At the AFQMC on the volume (against r2SCAN) level, KTl2ScF6 (Fm-3m, No. 225) shows a ΔV/V (AFQMC − DFT) of 0.1 %.